orthorhombic Sr₃Mg₃Zn₈ (Immm) | r2SCAN | conventional cell volume: 611.8 Å³ | number of formula units Z: 2
cubic Nb₃Ir (Pm-3n) | LDA | conventional cell volume: 131.7 Å³ | number of atoms in the cell: 8 | volume per atom: 16.46 Å³
AuZnBi (Cmcm) | rev-vdW-DF2 | volume of the conventional unit cell: 267.7 Å³ | number of formula units Z: 4
trigonal Cd₂BeSeTe₂ (P3m1) | revTPSS | conventional cell volume: 172.1 Å³ | number of atoms in the cell: 6 | volume per atom: 28.68 Å³
monoclinic Ag₂NiCu₂Al₅ (Cm) | MACE-MPA-0 (machine-learned potential) | volume of the conventional unit cell (Z = 2): 306.0 Å³
Mg2GeSiN4 (P21) | PBEsol | cell volume V: 179.1 Å³ | number of formula units Z: 2
rhombohedral GeSi₄C₂ (R3m) | r2SCAN | unit cell volume (hexagonal axes, 42 atoms): 603.8 Å³
Pb3S2Se (I4/mmm) | PBEsol | cell volume V: 320.1 Å³ | number of formula units Z: 2 | volume per atom: 26.68 Å³
hexagonal Mg₆Se₂STe₃ (P-62m) | PBE | unit cell volume: 279.4 Å³ | number of atoms in the cell: 12
tetragonal V₄MnSb₂ (I4/mcm) | PBE | conventional cell volume (28 atoms): 462.0 Å³ | volume per atom: 16.50 Å³
rhombohedral antimony triselenide (R-3c) | HSE06 | cell volume V (hexagonal axes): 979.6 Å³ | number of formula units Z: 6 | volume per atom: 32.65 Å³
tetragonal LaIrGe₃ (I4mm) | PBE | unit cell volume (10 atoms): 203.7 Å³ | volume per atom: 20.37 Å³